Simulation summary

r2SCAN predicts that a (101) slab of Rb8Ta6O19 (I4/m, no. 87) has an adsorption energy for H2O bound to a cationic metal or metalloid centre of -1.19 eV, an adsorption energy for NH3 bound to a cationic metal or metalloid centre of -0.56 eV and an adsorption energy difference (H2O minus NH3) at a metal or metalloid cation site of -0.63 eV. r²SCAN+U predicts that the (100) surface of VO2 (P-1) (on: cation) has an adsorption energy for H2O bound to a cationic metal or metalloid centre of -0.69 eV and an adsorption energy for NH3 bound to a cationic metal or metalloid centre of -0.99 eV.